DFT results

formula; symmetry; system; method; result
Nb3WMn4; Pmmm; -; r²SCAN; "Nb 4d electron count per atom (filled states) 4.3; EF-referenced center of mass of the occupied Nb 4d partial DOS -3.09 eV; W 5d electron count per atom (filled states) 4.9; EF-referenced center of mass of the occupied W 5d partial DOS -3.48 eV; Mn 3d electron count per atom (filled states) 5.9; EF-referenced center of mass of the occupied Mn 3d partial DOS -2.28 eV"
YScO3; R-3; neutral F interstitial, 40-atom cell; r²SCAN; largest displacement of a host atom 0.812 Å